Simulation summary

Compound; Space group; Theory; Onset of direct absorption at 1 per μm [eV]; Computed onset above band gap [eV]; Onset of direct absorption at 10 per μm [eV]; Direct absorption at 589 nm [per μm]; Efficiency of an ideal solar cell 0.5 μm thick by direct absorption [%]
LuZn3GaO6; R3m; r2SCAN shifted to the HSE06 gap; 3.31; 0.03; 4.75; 0.00; 2.1
K2HgO2; No. 139; r2SCAN shifted to the HSE06 gap; 4.14; 0.72; 4.20; 0.00; 0.0